KLiRuF$_6$ (potassium lithium ruthenium fluoride) in P312, #149 was studied in r2SCAN, where its average Bader volume of K equals 20.2 Å^3, its average Bader volume of Li equals 3.0 Å^3, its average Bader volume of Ru equals 10.7 Å^3 and its average Bader volume of F equals 15.7 Å^3.
Within r2SCAN, Ag6Se2S in P42/mnm is found to have an average Bader volume of Ag of 22.2 Å^3, an average Bader volume of Se of 28.5 Å^3 and an average Bader volume of S of 19.6 Å^3.
Within r2SCAN, wolframite-type magnesium tungstate is found to have an average Bader volume of Mg of 4.7 Å^3, an average Bader volume of W of 8.8 Å^3 and an average Bader volume of O of 13.0 Å^3.
Within r2SCAN, Y$_2$ZnSi (yttrium zinc silicide) in P2$_1$/m, #11 is found to have an average Bader volume of Y of 17.6 Å^3, an average Bader volume of Zn of 26.2 Å^3 and an average Bader volume of Si of 30.1 Å^3.